r2SCAN+rVV10 predicts that 1T-TiSe2 has a unit cell volume of 66.15 Å³, a number of atoms in the cell of 3 and a volume per atom of 22.05 Å³.
r2SCAN meta-GGA predicts that Ag3VO4 (C2/c) has a unit-cell volume (32 atoms) of 462.4 Å³.